Calculated properties

When BeB2H6 [Ibam] is calculated with r²SCAN+rVV10, the closest B–H contact distance is 1.20 Å and the closest Be–H contact distance is 1.66 Å.
When Hf5TiIn6 [Immm] is calculated with DFT-r2SCAN, the average Bader volume of Hf is 18.5 Å3, the average Bader volume of Ti is 14.3 Å3 and the average Bader volume of In is 24.2 Å3.